Mg3Pd6Pt [P21/m]; r²SCAN; Pd 4d orbital occupancy per atom 9.5; occupied Pd 4d band center relative to the Fermi level -2.63 eV; Pt 5d orbital occupancy per atom 9.1; occupied Pt 5d band center relative to the Fermi level -2.87 eV
As2Co2NSr2 [C2/m]; r²SCAN; N 2p orbital occupancy per atom 4.4; occupied N 2p band center relative to the Fermi level -4.55 eV
Ba3Lu2O9Os [P-3m1]; r²SCAN; Os 5d orbital occupancy per atom 5.0; occupied Os 5d band center relative to the Fermi level -5.32 eV; O 2p orbital occupancy per atom 5.0; occupied O 2p band center relative to the Fermi level -3.00 eV
FeIrNpU [F-43m]; r²SCAN; Np 5f orbital occupancy per atom 4.2; occupied Np 5f band center relative to the Fermi level -1.17 eV; Fe 3d orbital occupancy per atom 6.5; occupied Fe 3d band center relative to the Fermi level -2.73 eV; Ir 5d orbital occupancy per atom 7.6; occupied Ir 5d band center relative to the Fermi level -3.48 eV
NOSc4 [Imma]; r²SCAN; Sc 3d orbital occupancy per atom 1.7; occupied Sc 3d band center relative to the Fermi level -1.90 eV; O 2p orbital occupancy per atom 5.0; occupied O 2p band center relative to the Fermi level -6.75 eV; N 2p orbital occupancy per atom 4.2; occupied N 2p band center relative to the Fermi level -4.56 eV
C15H13FN2O [P21]; r2SCAN+rVV10; C 2p orbital occupancy per atom 2.7; VBM-referenced center of mass of the occupied C 2p partial DOS -4.66 eV; H 1s orbital occupancy per atom 0.7; VBM-referenced center of mass of the occupied H 1s partial DOS -5.80 eV; O 2p orbital occupancy per atom 4.7; VBM-referenced center of mass of the occupied O 2p partial DOS -2.74 eV
C14H10Br3N5O4 [P-1]; r2SCAN+rVV10; C 2p orbital occupancy per atom 2.4; VBM-referenced center of mass of the occupied C 2p partial DOS -5.92 eV; H 1s orbital occupancy per atom 0.5; VBM-referenced center of mass of the occupied H 1s partial DOS -7.74 eV; O 2p orbital occupancy per atom 4.7; VBM-referenced center of mass of the occupied O 2p partial DOS -3.74 eV
K4Mo3O7(O2)4·2H2O [P-1]; r²SCAN; K 3p orbital occupancy per atom 6.0; VBM-referenced center of mass of the occupied K 3p partial DOS -11.93 eV; Mo 4d orbital occupancy per atom 3.3; VBM-referenced center of mass of the occupied Mo 4d partial DOS -4.51 eV; O 2p orbital occupancy per atom 4.6; VBM-referenced center of mass of the occupied O 2p partial DOS -3.41 eV
SnBi3 [R-3m]; r2SCAN+rVV10; Sn 5s orbital occupancy per atom 1.7; occupied Sn 5s band center relative to the Fermi level -6.64 eV; Sn 5p orbital occupancy per atom 2.4; occupied Sn 5p band center relative to the Fermi level -2.55 eV; Bi 6s orbital occupancy per atom 1.8; occupied Bi 6s band center relative to the Fermi level -10.77 eV
SeTeZr [C2/m]; r2SCAN+rVV10; Zr 4d orbital occupancy per atom 2.8; Te 5s orbital occupancy per atom 1.8; occupied Te 5s band center relative to the Fermi level -11.00 eV; Te 5p orbital occupancy per atom 4.4; occupied Te 5p band center relative to the Fermi level -2.48 eV; Se 4p orbital occupancy per atom 4.5
Cl7Mo2N [P-1]; r2SCAN+U+rVV10; Mo 4d orbital occupancy per atom 4.0; VBM-referenced center of mass of the occupied Mo 4d partial DOS -3.71 eV; N 2p orbital occupancy per atom 3.6; VBM-referenced center of mass of the occupied N 2p partial DOS -3.71 eV; Cl 3p orbital occupancy per atom 5.3; VBM-referenced center of mass of the occupied Cl 3p partial DOS -2.45 eV
SSc3Te [P21/m]; r²SCAN; Sc 3d orbital occupancy per atom 2.1; occupied Sc 3d band center relative to the Fermi level -1.99 eV; Te 5s orbital occupancy per atom 1.7; occupied Te 5s band center relative to the Fermi level -12.77 eV; Te 5p orbital occupancy per atom 4.6; occupied Te 5p band center relative to the Fermi level -4.46 eV
Au4Sc5Zn [P4/mmm]; r²SCAN; Sc 3d orbital occupancy per atom 1.9; occupied Sc 3d band center relative to the Fermi level -2.28 eV; Au 5d orbital occupancy per atom 9.6; occupied Au 5d band center relative to the Fermi level -5.25 eV; Zn 3d orbital occupancy per atom 9.9; occupied Zn 3d band center relative to the Fermi level -7.31 eV
Al2CrFe3 [Cmmm]; r²SCAN; Cr 3d orbital occupancy per atom 5.2; occupied Cr 3d band center relative to the Fermi level -2.22 eV; Fe 3d orbital occupancy per atom 6.8; occupied Fe 3d band center relative to the Fermi level -2.55 eV; Al 3p orbital occupancy per atom 2.5; occupied Al 3p band center relative to the Fermi level -3.98 eV
CrMg14O16V [P4/mmm]; r2SCAN+U; Cr 3d orbital occupancy per atom 4.5; VBM-referenced center of mass of the occupied Cr 3d partial DOS -2.79 eV; V 3d orbital occupancy per atom 3.6; VBM-referenced center of mass of the occupied V 3d partial DOS -1.68 eV; O 2p orbital occupancy per atom 5.5; VBM-referenced center of mass of the occupied O 2p partial DOS -5.61 eV
NaCe3GeS7 [P63]; r²SCAN; S 3p orbital occupancy per atom 4.7; VBM-referenced center of mass of the occupied S 3p partial DOS -3.03 eV
FeNi8S8 [Fm-3m]; r²SCAN; Ni 3d orbital occupancy per atom 8.7; occupied Ni 3d band center relative to the Fermi level -2.47 eV; Fe 3d orbital occupancy per atom 6.5; occupied Fe 3d band center relative to the Fermi level -2.95 eV; S 3p orbital occupancy per atom 4.6; occupied S 3p band center relative to the Fermi level -5.22 eV
Ba3Ga4Ir4 [I-43m]; r²SCAN; Ba 5p orbital occupancy per atom 5.9; occupied Ba 5p band center relative to the Fermi level -13.47 eV; Ir 5d orbital occupancy per atom 8.2; occupied Ir 5d band center relative to the Fermi level -2.44 eV; Ga 4s orbital occupancy per atom 1.4; occupied Ga 4s band center relative to the Fermi level -6.44 eV
AgBiZnO4 [Imma]; r²SCAN; Ag 4d orbital occupancy per atom 9.8; occupied Ag 4d band center relative to the Fermi level -1.55 eV; Bi 6s orbital occupancy per atom 1.1; occupied Bi 6s band center relative to the Fermi level -9.80 eV; Bi 6p orbital occupancy per atom 1.1; occupied Bi 6p band center relative to the Fermi level -5.00 eV
MgRhSn4 [I4/mcm]; r²SCAN; Rh 4d orbital occupancy per atom 8.5; occupied Rh 4d band center relative to the Fermi level -3.02 eV; Sn 5s orbital occupancy per atom 1.6; occupied Sn 5s band center relative to the Fermi level -7.36 eV; Sn 5p orbital occupancy per atom 2.6; occupied Sn 5p band center relative to the Fermi level -3.65 eV
TaMoB3 [Cmcm]; r²SCAN; Ta 5d orbital occupancy per atom 3.9; occupied Ta 5d band center relative to the Fermi level -4.94 eV; Mo 4d orbital occupancy per atom 5.2; occupied Mo 4d band center relative to the Fermi level -3.77 eV; B 2p orbital occupancy per atom 2.5; occupied B 2p band center relative to the Fermi level -6.20 eV
Bi2Se3 [R-3c]; r2SCAN+rVV10; Bi 6s orbital occupancy per atom 2.0; VBM-referenced center of mass of the occupied Bi 6s partial DOS -10.60 eV; Bi 6p orbital occupancy per atom 2.3; Se 4p orbital occupancy per atom 4.6; VBM-referenced center of mass of the occupied Se 4p partial DOS -2.39 eV
MoNi14Ti [P4/mmm]; r²SCAN; Ti 3d orbital occupancy per atom 3.0; occupied Ti 3d band center relative to the Fermi level -2.90 eV; Mo 4d orbital occupancy per atom 5.4; occupied Mo 4d band center relative to the Fermi level -3.63 eV; Ni 3d orbital occupancy per atom 8.8; occupied Ni 3d band center relative to the Fermi level -2.22 eV
Al3Au2La [C2/m]; r²SCAN; Al 3p orbital occupancy per atom 2.3; occupied Al 3p band center relative to the Fermi level -3.42 eV